First-principles data

r2SCAN predicts that Ag3Au4Ge (I4/mmm) has an interband part of Im ε(ω) at a photon energy of 3 eV of 7.4 and an interband part of Im ε(ω) at a photon energy of 5 eV of 4.9.